Calculated properties

SrCuInSe3 (Cmcm) / r2SCAN / cell volume (Z = 4): 567.6 Å³
technetium ditelluride (C2/m) / vdW-DF-cx / volume of the unit cell: 289.2 Å³ / number of formula units Z: 4 / volume per atom: 24.10 Å³
trititanium aluminide (Pm-3n) / PET-OMat-S (machine-learned potential) / conventional cell volume (8 atoms): 134.2 Å³
Sc5AlN6 (R3) / PBEsol (remark: doubtful) / unit cell volume (hexagonal axes): 455.2 Å³ / number of atoms in the cell: 36
Al5N2As3 (I-4m2) / PET-OMat-S (machine-learned potential) / cell volume V (Z = 2): 343.5 Å³
Al5GaNP2As3 (Cm) / LDA / unit-cell volume (Z = 2): 460.8 Å³ / volume per atom: 19.20 Å³
MoSTe (R3m) / rev-vdW-DF2 / unit cell volume (hexagonal axes, Z = 3): 189.2 Å³ / volume per atom: 21.02 Å³
LaRuIrAs2 (I-4m2) / HSE06 / volume of the unit cell: 191.0 Å³ / number of atoms in the cell: 10
Mo3Si4Ge2 (C2) / vdW-DF3-opt1 / cell volume: 251.8 Å³ / number of formula units Z: 2 / volume per atom: 13.99 Å³
Ir3Zn (P4/mmm) / HSE06 / conventional cell volume (Z = 1): 55.84 Å³
hafnium indium carbide (R-3m) / HSE06 / unit cell volume (hexagonal axes): 211.7 Å³ / number of formula units Z: 3
MgCuPBr (P4/mmm) / PBE+D3 / unit-cell volume: 75.13 Å³ / number of formula units Z: 1